A (1 2 3)-oriented surface of Hf$_2$Pd$_4$Pt$_9$ (I4/m) was studied in r2SCAN, where its E$_{ads}$(H) from r2SCAN equals -0.68 eV, its DFT-r2SCAN OH adsorption energy equals -1.16 eV and its r2SCAN adsorption energy of H relative to that of OH equals 0.48 eV.
A (0 0 1)-oriented surface of WPt$_{10}$Au$_4$ (C2/m) (slab: large) was studied in r2SCAN, where its E$_{ads}$(H) from r2SCAN equals -0.51 eV, its DFT-r2SCAN OOH adsorption energy equals 3.90 eV and its r2SCAN adsorption energy of H relative to that of OOH equals -4.42 eV.
The (10-10) surface of TiP-type ZrAs (P63/mmc) was studied in r2SCAN, where its E$_{ads}$(H) from r2SCAN equals -0.87 eV.